Computed values

* VFe4Pt intermetallic in F-43m, No. 216: r2SCAN meta-GGA distance between nearest iron atoms 2.37 Å, nearest-neighbour Fe–Pt distance 2.80 Å, nearest-neighbour V–Fe distance 2.80 Å
* Rb2Bi2S3F2 in C2/m, No. 12: r2SCAN+rVV10 nearest-neighbour Bi–F distance 2.22 Å, nearest-neighbour Rb–F distance 2.70 Å, nearest-neighbour Bi–S distance 2.77 Å
* Sb3SI4Cl3 in P3m1, No. 156: r2SCAN+rVV10 nearest-neighbour Sb–S distance 2.64 Å, nearest-neighbour Sb–Cl distance 2.69 Å, nearest-neighbour Sb–I distance 3.03 Å
* hafnium osmium silicide HfOsSi in Ima2, No. 46: r2SCAN meta-GGA nearest-neighbour Os–Si distance 2.46 Å, nearest-neighbour Hf–Si distance 2.70 Å
* AuSiAs in C2: r2SCAN meta-GGA distance between nearest silicon atoms 2.37 Å, nearest-neighbour Si–As distance 2.39 Å, nearest-neighbour Au–Si distance 2.40 Å
* ordered FeGa0.5Al0.5 in I4/mmm, No. 139: r2SCAN meta-GGA nearest-neighbour Fe–Al distance 2.57 Å, nearest-neighbour Fe–Ga distance 2.57 Å
* niobium vanadium telluride Nb3VTe6 in P6322, No. 182: r2SCAN+rVV10 nearest-neighbour V–Te distance 2.73 Å, nearest-neighbour Nb–Te distance 2.79 Å
* Sc4GaO in Cmcm: r2SCAN meta-GGA nearest-neighbour Sc–O distance 2.12 Å, nearest-neighbour Sc–Ga distance 3.02 Å
* lithium copper manganese sulfide LiCu3MnS4 in P-43m, No. 215: r2SCAN meta-GGA nearest-neighbour Mn–S distance 2.26 Å, nearest-neighbour Cu–S distance 2.32 Å, nearest-neighbour Li–S distance 2.44 Å
* Ba4AuSn intermetallic in C2/c, No. 15: r2SCAN meta-GGA nearest-neighbour Ba–Au distance 3.28 Å, nearest-neighbour Ba–Sn distance 3.59 Å
* C13H8BrI2NO in P-1, No. 2: r2SCAN+rVV10 nearest-neighbour C–I distance 2.09 Å
* MgPt in Pm-3m: r2SCAN meta-GGA nearest-neighbour Mg–Pt distance 2.72 Å
* Y2NiGa3 in Cm: r2SCAN meta-GGA nearest-neighbour Ni–Ga distance 2.45 Å, distance between nearest gallium atoms 2.59 Å, nearest-neighbour Y–Ga distance 2.96 Å
* indium tantalum selenide InTa2Se4 in Imm2, No. 44: r2SCAN+rVV10 nearest-neighbour Ta–Se distance 2.58 Å, nearest-neighbour In–Se distance 3.09 Å
* zircon-type YCrO4: r2SCAN meta-GGA nearest-neighbour Cr–O distance 1.69 Å, nearest-neighbour Y–O distance 2.30 Å
* alpha-PbO2 in Pbcn: r2SCAN meta-GGA nearest-neighbour Pb–O distance 2.14 Å
* ordered Rb0.5K0.5BH4 in R-3m, No. 166: r2SCAN meta-GGA nearest-neighbour B–H distance 1.22 Å, nearest-neighbour K–H distance 2.74 Å, nearest-neighbour Rb–H distance 2.92 Å
* Ag2NpBr5 in P1: r2SCAN+rVV10 nearest-neighbour Ag–Br distance 2.73 Å, nearest-neighbour Np–Br distance 2.85 Å
* MnNi5Pt6 intermetallic in Cmmm, No. 65: r2SCAN meta-GGA nearest-neighbour Ni–Pt distance 2.60 Å, nearest-neighbour Mn–Pt distance 2.66 Å
* CaCuScS3 in P21/m: r2SCAN meta-GGA nearest-neighbour Cu–S distance 2.29 Å, nearest-neighbour Sc–S distance 2.57 Å, nearest-neighbour Ca–S distance 2.85 Å
* MoRh2Pt intermetallic in Amm2, No. 38: r2SCAN meta-GGA nearest-neighbour Mo–Rh distance 2.68 Å, nearest-neighbour Rh–Pt distance 2.72 Å
* Mn3Se2S2 in P-1: r2SCAN meta-GGA nearest-neighbour Mn–S distance 2.35 Å, nearest-neighbour Mn–Se distance 2.52 Å
* C7H9BrClNO4 in P-1: r2SCAN+rVV10 nearest-neighbour H–N distance 1.03 Å, nearest-neighbour C–H distance 1.08 Å, distance between nearest carbon atoms 1.38 Å, nearest-neighbour O–Cl distance 1.44 Å, nearest-neighbour C–Br distance 1.90 Å
* ordered CuI0.5Br1.5 in Pm, No. 6: r2SCAN+rVV10 nearest-neighbour Cu–Br distance 2.42 Å, nearest-neighbour Cu–I distance 2.58 Å